Simulation summary

Formula & Space group & Theory & Unit cell volume [Å³] & Number of formula units Z & Volume per atom [Å³] \\
\hline
orthorhombic Ge1 Hf1 Ru1 & Ima2 & PBEsol & 571.9 & 12 & 15.89 \\